With SevenNet-0 (machine-learned potential), we obtain for hexagonal AlNi2W (P63/mmc) a lowest Γ-point phonon frequency excluding acoustic modes (imaginary reported as negative) of 73.70 cm⁻¹. Calculations on As2TeSe2 (C2/m) with r2SCAN+rVV10 yield a K/G of 1.47, a P-wave velocity V_P of 3.03 km/s, a v_t of 1.81 km/s, an average sound velocity of 2.01 km/s, a T_D of 201 K and a κ_min of 0.42 W/(m·K). Calculations on orthorhombic CaKAsO4 (Cmcm) with HSE06 hybrid DFT yield a theoretical electronic band gap of 5.8 eV. Calculations on LiSmPd2P2 (P-3m1) with BEEF-vdW yield a magnetization M of 0.9 μB per atom. Calculations on trigonal Ge3Sn4 (P-3m1) with DFT (PBEsol) yield a N(E) within ~0.2 eV of E_F of 0.504 states/eV per atom. With r2SCAN meta-GGA, we obtain for tetragonal Ga10PtSr2 (I4/mmm) a wavelength at the reflectance minimum of 730 nm and a dip reflectance of 54 %. With r2SCAN+rVV10, we obtain for Ta(110) [Im-3m] on a RhSi(110) [P213] substrate a work of separation of 4.30 J/m2, a smallest cross-interface atomic separation of 2.45 Å and a contact potential difference Φ(film) − Φ(substrate) of -0.171 eV. Calculations on Cu2NiSiO4 (P2/m) (+1.6% uniaxial strain along [001], other dimensions held) with GW (G₀W₀@HSE06) yield a theoretical electronic band gap of 3.2 eV. Calculations on mobile holes (h⁺) in tetragonal Pt3PrB (P4mm) with HSE06 hybrid DFT yield a 900 K Seebeck coefficient when doped to 1e+18 carriers per cubic centimeter of 1 μV K⁻¹, a 900 K Seebeck coefficient when doped to 1e+19 carriers per cubic centimeter of 1 μV K⁻¹, a 900 K Seebeck coefficient when doped to 1e+20 carriers per cubic centimeter of 2 μV K⁻¹ and a 900 K Seebeck coefficient when doped to 1e+21 carriers per cubic centimeter of 6 μV K⁻¹. Calculations on orthorhombic Ga3AsP3H3 (Cmc21) (gap: own, wavelength: 589, thickness: 500) with r2SCAN with independent particles and HSEsol's gap yield a polarization anisotropy of the absorption onset of 0.33 eV, a linear absorption coefficient at a wavelength of 589 nm of 0.00 per μm, a theoretical maximum solar cell efficiency for a film 500 nm thick of 12.4 % and an independent-particle electronic dielectric constant of 7.68. Calculations on rhombohedral MoS2 with r2SCAN+D4 yield a heat of formation of -1.0 eV/atom. When MoS2 (P63/mmc) is measured, the formation enthalpy is -64.96 kcal/mol. With r2SCAN with HSE06 band edges, we obtain for the H interstitial in tetragonal Ti2Sm2O5S2 (I4/mmm) (in the growth limit that most favours this defect) (remark: further charges may be stable) an E_f(q = -1, E_F = E_VBM) of 3.75 eV. Calculations on trigonal GeSi10C (P3m1) with MACE-MPA-0 (machine-learned potential) yield a modulus of rigidity (Hill average) of 44.28 GPa, an aggregate Young's modulus Y (VRH) of 112.1 GPa, a single-crystal elastic constant C11 of 145.2 GPa, a single-crystal elastic constant C12 of 50.58 GPa, a single-crystal elastic constant C13 of 41.40 GPa and a single-crystal elastic constant C33 of 161.5 GPa. With r2SCAN+rVV10, we obtain for tetragonal PdK2Cl4 (P4/mmm) a vibrational free energy F_vib at T = 50 K of 28 meV per atom, a vibrational free energy F_vib at T = 100 K of 23 meV per atom, a vibrational free energy F_vib at T = 200 K of 0.0 meV per atom, a vibrational free energy F_vib at T = 298 K of -34 meV per atom, a vibrational free energy F_vib at T = 600 K of -180 meV per atom and a vibrational free energy F_vib at T = 1000 K of -433 meV per atom. With r2SCAN meta-GGA, we obtain for wurtzite InN (P63mc) (+4.5% shear strain between [1-100] and [0001]) a lowest Γ-point phonon frequency excluding acoustic modes (imaginary reported as negative) of 86.82 cm⁻¹. With DFT (PBEsol), we obtain for D022 Al3V a lowest Γ-point phonon frequency excluding acoustic modes (imaginary reported as negative) of 220.9 cm⁻¹.